Simulation summary

[the RPA on a second structure type (on r2SCAN's orbitals)] chalcopyrite CuInSe2: E_rel (α-NaFeO2 type, RPA) = 148 meV/atom, magnitude of the RPA total-energy difference relative to the α-NaFeO2-type phase = 148 meV/atom